First-principles data

With r²SCAN+rVV10, we obtain for BiCuBr (R-3m) a magnetic moment of 0.00 μB/formula unit.
Calculations on Fe4HfP12 (#204) with r2SCAN yield a magnetic moment of 0.00 μB/formula unit.
Calculations on Fe3Ir2Ni6Pd (#25) with PBEsol (remark: another spin order may be lower) yield a magnetic moment of 13.05 μB/formula unit.
With r2SCAN, we obtain for VAgGa (P21/m) a magnetic moment of 0.00 μB/formula unit.
With r²SCAN+rVV10, we obtain for FeFr4Ga3S8 (#1) a magnetic moment of 0.00 μB/formula unit.
With r²SCAN+rVV10, we obtain for SrPt4As6 (C2/c) a magnetic moment of 0.00 μB/formula unit.
Calculations on Ca3O9Si2Sn (#14) with HSE06 yield a magnetic moment of 0.00 μB/formula unit.
With PBEsol, we obtain for Cu3Mg4HfO12 (Im-3) a magnetic moment of 3.0 μB/formula unit.
With r²SCAN+U+rVV10, we obtain for SrTe2 (#205) a magnetic moment of 0.00 μB/formula unit.
Calculations on tetragonal BiCoO3 (P4mm) with r2SCAN yield a magnetic moment of 0.00 μB/formula unit.
With r2SCAN, we obtain for BaO2Sr (#166) a magnetic moment of 0.00 μB/formula unit.
Calculations on CoRh (#187) with r2SCAN yield a magnetic moment of 2.7 μB/formula unit.
Calculations on Te2Tl (#47) with r²SCAN+rVV10 yield a magnetic moment of 0.00 μB/formula unit.
With PBE+U, we obtain for Sr5Cr2V3O14 (P1) (remark: another spin order may be lower) a magnetic moment of 9.00 μB/formula unit.
Calculations on NiPd6Cu5 (Cmmm) with r2SCAN yield a magnetic moment of 1.78 μB/formula unit.
Calculations on Ge4Ir4Na3 (#217) with PBEsol yield a magnetic moment of 0.00 μB/formula unit.
With r2SCAN, we obtain for BaCd2O8V2 (#147) a magnetic moment of 0.00 μB/formula unit.
Calculations on L12 AuFe3 with WC yield a magnetic moment of 8.07 μB/formula unit.
With r²SCAN+SOC, we obtain for BaHO2V (#123) (remark: other calculations of this phase find no net moment) a magnetic moment of 2.00 μB/formula unit.
Calculations on Bi3Fe3S8 (#166) with r²SCAN+rVV10 (remark: another spin order may be lower) yield a magnetic moment of 13.01 μB/formula unit.
Calculations on Be3Fe (#123) with r2SCAN (remark: not the ground state) yield a magnetic moment of 0.00 μB/formula unit.
With r2SCAN, we obtain for Pt4Se2SCl2 (I-4m2) a magnetic moment of 0.00 μB/formula unit.
Calculations on Cd2STe2Zn (#36) with r²SCAN+rVV10 yield a magnetic moment of 0.00 μB/formula unit.
With r2SCAN, we obtain for La2MnO6V (#14) a magnetic moment of 6.0 μB/formula unit.